Simulation summary

DFT (r2SCAN) gives CsLi(NH$_{2}$)$_{2}$ (P6$_{2}$22) an α$_{e}$ of 3.81, a binding energy of the electron polaron of 137 meV, a polaron mass for electrons of 1.1 m0 and an average LO phonon energy of 34 meV. r2SCAN+rVV10 and r2SCAN gives Sr$_{4}$SbAsO (I4mm) an α$_{e}$ of 1.16, a binding energy of the electron polaron of 29 meV, a polaron mass for electrons of 0.34 m0, a Frohlich coupling strength for holes of 1.69, a polaron binding energy for holes of 44 meV and a hole polaron effective mass of 0.89 m0. r2SCAN+rVV10 and r2SCAN predicts that lithium iodide (LiI) (P6$_{3}$mc) has an α$_{e}$ of 1.23, a binding energy of the electron polaron of 52 meV, a polaron mass for electrons of 0.44 m0, a Frohlich coupling strength for holes of 2.65, a polaron binding energy for holes of 115 meV and a hole polaron effective mass of 3.2 m0. DFT (r2SCAN) predicts that KHoBeF$_{6}$ (P2$_{1}$/m) has an α$_{e}$ of 4.73, a binding energy of the electron polaron of 235 meV, a polaron mass for electrons of 2.2 m0, a Frohlich coupling strength for holes of 14.5 and an average LO phonon energy of 46 meV. r2SCAN+rVV10 and r2SCAN predicts that RbLi(NH2)2 (Pnma) has an α$_{e}$ of 3.12, a binding energy of the electron polaron of 131 meV, a polaron mass for electrons of 0.93 m0, a Frohlich coupling strength for holes of 7.79 and an average LO phonon energy of 40 meV. r2SCAN+rVV10 and r2SCAN gives BiInS$_{3}$ (Pnma) an α$_{e}$ of 1.13, a binding energy of the electron polaron of 32 meV, a polaron mass for electrons of 0.48 m0, a Frohlich coupling strength for holes of 1.77, a polaron binding energy for holes of 52 meV and a hole polaron effective mass of 1.4 m0. DFT (r2SCAN) gives RuSbS (P21/c) an α$_{e}$ of 0.463, a binding energy of the electron polaron of 15 meV, a polaron mass for electrons of 1.7 m0, a Frohlich coupling strength for holes of 0.295, a polaron binding energy for holes of 9.9 meV and a hole polaron effective mass of 0.69 m0. DFT (r2SCAN) gives Zn$_{3}$BeS$_{4}$ (I$\bar{4}$2m) an α$_{e}$ of 0.573, a binding energy of the electron polaron of 27 meV, a polaron mass for electrons of 0.27 m0, a Frohlich coupling strength for holes of 1.03 and a polaron binding energy for holes of 49 meV. r2SCAN+rVV10 and r2SCAN gives YBiOS2 (P4/nmm) an α$_{e}$ of 0.787, a binding energy of the electron polaron of 25 meV, a polaron mass for electrons of 0.21 m0, a Frohlich coupling strength for holes of 0.782, a polaron binding energy for holes of 25 meV and a hole polaron effective mass of 0.19 m0. DFT (r2SCAN) predicts that lanthanum hafnate (La$_{2}$Hf$_{2}$O$_{7}$) (Cmc2$_{1}$) has an α$_{e}$ of 5.05, a binding energy of the electron polaron of 322 meV and an average LO phonon energy of 60 meV. DFT (r2SCAN) gives X2-Er2SiO5 (C2/c) an α$_{e}$ of 2.27, a binding energy of the electron polaron of 149 meV, a polaron mass for electrons of 0.79 m0 and an average LO phonon energy of 64 meV. DFT (r2SCAN) predicts that BaIn2O4 (P21/m) has an α$_{e}$ of 1.65, a binding energy of the electron polaron of 93 meV, a polaron mass for electrons of 0.46 m0, a Frohlich coupling strength for holes of 4.15 and a polaron binding energy for holes of 244 meV. DFT (r2SCAN) gives InGaF$_{4}$ (Cmcm) an α$_{e}$ of 5.54, a Frohlich coupling strength for holes of 11.0 and an average LO phonon energy of 26 meV. DFT (r2SCAN) predicts that SrMgB2O5 (P21/c) has an α$_{e}$ of 2.72, a binding energy of the electron polaron of 166 meV, a polaron mass for electrons of 0.87 m0, a Frohlich coupling strength for holes of 10.6 and an average LO phonon energy of 58 meV. DFT (r2SCAN) predicts that cubic hafnium pyrovanadate (Pa$\bar{3}$) has an α$_{e}$ of 3.03, a binding energy of the electron polaron of 212 meV, a polaron mass for electrons of 1.9 m0 and an average LO phonon energy of 67 meV. r2SCAN+rVV10 and r2SCAN gives Ba$_{2}$AgSb (Fm$\bar{3}$m) an α$_{e}$ of 0.253, a binding energy of the electron polaron of 3.8 meV, a polaron mass for electrons of 0.19 m0, a Frohlich coupling strength for holes of 0.250, a polaron binding energy for holes of 3.8 meV and a hole polaron effective mass of 0.23 m0. DFT (r2SCAN) predicts that CuAl$_{3}$Se$_{5}$ (P1) has an α$_{e}$ of 0.371, a binding energy of the electron polaron of 15 meV, a polaron mass for electrons of 0.21 m0, a Frohlich coupling strength for holes of 1.08, a polaron binding energy for holes of 45 meV and an average LO phonon energy of 41 meV. DFT (r2SCAN) gives BiZn2SbO6 (R3) an α$_{e}$ of 2.00, a binding energy of the electron polaron of 99 meV, a polaron mass for electrons of 0.59 m0, a Frohlich coupling strength for holes of 3.81, a polaron binding energy for holes of 195 meV and a hole polaron effective mass of 3.8 m0. DFT (r2SCAN) gives HZO (HfZrO$_{4}$) (I4$_{1}$/a) an α$_{e}$ of 2.86, a binding energy of the electron polaron of 187 meV, a polaron mass for electrons of 1.8 m0 and an average LO phonon energy of 63 meV. DFT (r2SCAN) predicts that BaGa$_{2}$Ge$_{2}$O$_{8}$ (C2/c) has an α$_{e}$ of 2.75, a binding energy of the electron polaron of 125 meV, a polaron mass for electrons of 0.72 m0 and an average LO phonon energy of 44 meV. DFT (r2SCAN) predicts that LaMgCuP$_{2}$ (P3m1) has an α$_{e}$ of 0.545, a binding energy of the electron polaron of 19 meV, a polaron mass for electrons of 0.62 m0, a Frohlich coupling strength for holes of 0.496, a polaron binding energy for holes of 17 meV and a hole polaron effective mass of 0.58 m0. DFT (r2SCAN) gives CaMgTi2O6 (R3) an α$_{e}$ of 5.58 and an average LO phonon energy of 84 meV. DFT (r2SCAN) predicts that K4BaSi3O9 (Ama2) has an α$_{e}$ of 3.44, a binding energy of the electron polaron of 163 meV, a polaron mass for electrons of 1.0 m0, a Frohlich coupling strength for holes of 21.2 and an average LO phonon energy of 45 meV. DFT (r2SCAN) predicts that CaZnO2 (Pna21) has an α$_{e}$ of 1.49, a binding energy of the electron polaron of 101 meV, a polaron mass for electrons of 0.50 m0, a Frohlich coupling strength for holes of 5.09, a polaron binding energy for holes of 367 meV and an average LO phonon energy of 67 meV. DFT (r2SCAN) predicts that KZn2(BO3)Cl2 (R32) has an α$_{e}$ of 3.16, a binding energy of the electron polaron of 121 meV, a polaron mass for electrons of 0.98 m0, a Frohlich coupling strength for holes of 7.85 and an average LO phonon energy of 37 meV. r2SCAN+rVV10 and r2SCAN gives Ga3AsTe2Se (Cm) an α$_{e}$ of 0.209, a binding energy of the electron polaron of 4.8 meV, a polaron mass for electrons of 0.11 m0, a Frohlich coupling strength for holes of 0.422, a polaron binding energy for holes of 10 meV and an average LO phonon energy of 23 meV. r2SCAN+rVV10 and r2SCAN predicts that Ba$_{3}$SbBO$_{3}$ (P6$_{3}$/mmc) has an α$_{e}$ of 2.72, a binding energy of the electron polaron of 89 meV, a polaron mass for electrons of 2.2 m0, a Frohlich coupling strength for holes of 2.79, a polaron binding energy for holes of 92 meV and an average LO phonon energy of 31 meV. DFT (r2SCAN) predicts that Ca$_{2}$P$_{2}$Se$_{6}$ (P2$_{1}$/c) has an α$_{e}$ of 2.46, a binding energy of the electron polaron of 59 meV, a polaron mass for electrons of 2.9 m0 and an average LO phonon energy of 23 meV. r2SCAN+rVV10 and r2SCAN gives antifluorite Na2Se (Fm-3m) an α$_{e}$ of 1.41, a binding energy of the electron polaron of 40 meV, a polaron mass for electrons of 0.33 m0, a Frohlich coupling strength for holes of 4.54, a polaron binding energy for holes of 136 meV and an average LO phonon energy of 28 meV. DFT (r2SCAN) gives HoMoB4 (Pbam) an α$_{e}$ of 0.085, a binding energy of the electron polaron of 2.3 meV, a polaron mass for electrons of 0.48 m0 and an average LO phonon energy of 27 meV. DFT (r2SCAN) predicts that magnesium dititanate (MgTi$_{2}$O$_{5}$) (C2/c) has an α$_{e}$ of 3.67, a binding energy of the electron polaron of 335 meV, a Frohlich coupling strength for holes of 3.69 and a polaron binding energy for holes of 337 meV. r2SCAN+rVV10 and r2SCAN gives BaCaMgAs$_{2}$ (Cmc2$_{1}$) an α$_{e}$ of 1.01, a binding energy of the electron polaron of 24 meV, a polaron mass for electrons of 0.43 m0, a Frohlich coupling strength for holes of 1.05, a polaron binding energy for holes of 25 meV and a hole polaron effective mass of 0.48 m0.